MgCAs2 (I-42d) by DFT-HSE06 => unit-cell volume 276.6 Å³, number of atoms in the cell 16, volume per atom 17.29 Å³
Sc3 Se2 Si1 (C2/c) by DFT-r2SCAN => volume of the conventional unit cell (24 atoms) 492.0 Å³
Ag1 Bi1 Cd1 Y5 (Fmmm) by DFT-r2SCAN => unit cell volume 1799 Å³, number of formula units Z 8
C3 Lu1 N1 Y7 (R3m) by DFT-HSE06 => unit cell volume (hexagonal axes) 796.6 Å³, number of atoms in the cell 36, volume per atom 22.13 Å³
Al1 Ni2 Sb1 Zr2 (I-42d) by DFT-HSE06 => unit-cell volume 432.6 Å³, number of formula units Z 4
Ga1 Ir2 Nb1 (I4/mmm) by DFT-r2SCAN => volume of the unit cell (Z = 2) 120.2 Å³
Mo2Sn3Sb (Fmm2) by PET-OMat-S (machine-learned potential) => volume of the unit cell 505.0 Å³, number of formula units Z 4
Co2 Nb1 Pd1 (R-3m) by DFT-r2SCAN => volume of the unit cell (hexagonal axes, Z = 9) 477.0 Å³